monoclinic HfO2 [P21/c], In on Hf's site next to Sr on Hf's site | DFT-HSE06 | spin magnetic moment in the -3 charge state: 0 μ_B
diamond cubic Si [Fd-3m, #227], Ga(Si)–As(Si) center | DFT-HSE06 | spin magnetic moment in the 0 charge state: 0 μ_B
zinc-blende InP [F-43m, #216], Mg(In)–Cd(In) center | DFT-HSE06 | spin magnetic moment in the -1 charge state: 1 μ_B | spin magnetic moment in the -2 charge state: 0 μ_B